Computed values

crystal, space group, system, functional, remark, result, experimental value
CaTaSbO6, P-31c, -, r2SCAN, -, heat capacity C_v at 50 K 26.1 J/(mol K); heat capacity C_v at 100 K 67.5 J/(mol K); heat capacity C_v at 200 K 130.5 J/(mol K); heat capacity C_v at 298 K 167.4 J/(mol K); heat capacity C_v at 600 K 207.0 J/(mol K); heat capacity C_v at 1000 K 217.8 J/(mol K), -
Zr3RhN, Cmcm, -, "r2SCAN, harmonic, at constant volume", -, "constant-volume heat capacity at 298 K (r2SCAN, harmonic approximation) 112.0 J/(mol K)", -
Zr2MnPd, P4/mmm, -, r2SCAN, -, formation energy relative to the convex hull 64 meV per atom; cohesion energy 5.03 eV/atom; density of states at the Fermi energy 0.60 per eV per atom; γ_band 5.64 mJ/(mol K²); crystal density 7.66 g/cc, -
Ni6AlAs, P4/mmm, -, PBEsol+DMFT, -, Sommerfeld constant 18.616 mJ/(mol K²), -
Ba3Mg2In, Cmmm, -, r2SCAN, -, formation energy relative to the convex hull 61 meV per atom; cohesion energy 2.21 eV/atom; density of states at the Fermi energy 0.75 per eV per atom; γ_band 10.56 mJ/(mol K²); crystal density 3.92 g/cc, -
Nb2VRu6Zn3, Immm, -, PBEsol+DMFT, -, Sommerfeld constant 31.86 mJ/(mol K²), -
AuZn12Ga6, R-3, -, r2SCAN, -, formation energy relative to the convex hull 85 meV per atom; cohesion energy 1.96 eV/atom; density of states at the Fermi energy 0.29 per eV per atom; γ_band 13.1 mJ/(mol K²); crystal density 7.19 g/cc; DFT+SOC formation energy 0.045 eV/atom, -
LaMg3Ni, P21/m, -, r2SCAN, -, formation energy relative to the convex hull 34 meV per atom; cohesion energy 2.89 eV/atom; density of states at the Fermi energy 0.49 per eV per atom; γ_band 5.80 mJ/(mol K²); crystal density 3.96 g/cc, -
cubic BaPbO3, Pm-3m, -, r2SCAN, -, formation energy relative to the convex hull 19 meV per atom; cohesion energy 4.57 eV/atom; density of states at the Fermi energy 0.10 per eV per atom; γ_band 1.15 mJ/(mol K²); crystal density 8.24 g/cc; DFT+SOC formation energy -1.846 eV/atom, "density 8.3 g/cm³ (perovskite); BaPbO3 (phase not stated): Sommerfeld coefficient 0.6 mJ/(mol K²) (oxygen-deficient, n-type)"
NbMnFeGa, P-43m, on the lattice of VMnFeGa, PBEsol+DMFT, "doubtful: a control may not isolate what it is meant to, or may not be quite as described", Sommerfeld constant 23.216 mJ/(mol K²), -
CrPdPt6, P4/mmm, -, r2SCAN, -, formation energy relative to the convex hull 0.0 meV per atom; cohesion energy 5.41 eV/atom; density of states at the Fermi energy 1.25 per eV per atom; γ_band 23.60 mJ/(mol K²); crystal density 18.42 g/cc; DFT+SOC formation energy -0.193 eV/atom, -
Sc2CoSi2, C2/m, -, r2SCAN, -, formation energy relative to the convex hull 2 meV per atom; cohesion energy 5.24 eV/atom; density of states at the Fermi energy 0.45 per eV per atom; γ_band 5.30 mJ/(mol K²); crystal density 4.24 g/cc, -